Calculated properties

| Formula | Space group | Functional | Result |
|---|---|---|---|
| Ca3Rh2Zn3 | Pnma | r2SCAN | average Bader volume of Ca 15.0 Å^3; average Bader volume of Rh 28.5 Å^3; average Bader volume of Zn 22.7 Å^3 |
| Sr₃Fe₂N₄ | Pnna | r2SCAN | average Bader volume of Sr 17.6 Å^3; average Bader volume of Fe 10.5 Å^3; average Bader volume of N 16.6 Å^3 |
| LiAlOS | Pmc21 | r2SCAN | average Bader volume of Li 3.6 Å^3; average Bader volume of Al 4.1 Å^3; average Bader volume of O 18.6 Å^3; average Bader volume of S 34.1 Å^3 |
| CsNiHfS3 | P-1 | r2SCAN | average Bader volume of Cs 35.5 Å^3; average Bader volume of Ni 12.3 Å^3; average Bader volume of Hf 12.3 Å^3; average Bader volume of S 27.8 Å^3 |
| La2Ir5B2 | R-3m | r2SCAN | average Bader volume of La 18.6 Å^3; average Bader volume of Ir 18.3 Å^3; average Bader volume of B 6.6 Å^3 |
| C5H8NO8PSr2 | P-1 | r2SCAN+rVV10 | average Bader volume of Sr 16.6 Å^3; average Bader volume of C 7.0 Å^3; average Bader volume of P 3.4 Å^3; average Bader volume of O 16.6 Å^3; average Bader volume of N 9.8 Å^3; average Bader volume of H 5.3 Å^3 |
| Ba₂GeIr₃O₁₂ | R3̄m | r2SCAN | average Bader volume of Ba 26.7 Å^3; average Bader volume of Ge 5.8 Å^3; average Bader volume of Ir 11.1 Å^3; average Bader volume of O 12.6 Å^3 |
| Zn(H₂PO₄)₂·2H₂O | P2₁/c | r2SCAN+rVV10 | average Bader volume of Zn 8.8 Å^3; average Bader volume of H 1.4 Å^3; average Bader volume of P 2.8 Å^3; average Bader volume of O 15.7 Å^3 |
| Y₅Zn₄Al | P4/mmm | r2SCAN | average Bader volume of Y 17.6 Å^3; average Bader volume of Zn 27.5 Å^3; average Bader volume of Al 30.2 Å^3 |
| RaAtBr | Pnma | r2SCAN+rVV10 | average Bader volume of Ra 31.9 Å^3; average Bader volume of At 53.5 Å^3; average Bader volume of Br 37.2 Å^3 |
| BaCu₂F₈ | C2 | r2SCAN | average Bader volume of Ba 24.7 Å^3; average Bader volume of Cu 7.8 Å^3; average Bader volume of F 14.5 Å^3 |
| La2Ag3 | I4/mmm | r2SCAN | average Bader volume of La 24.2 Å^3; average Bader volume of Ag 26.4 Å^3 |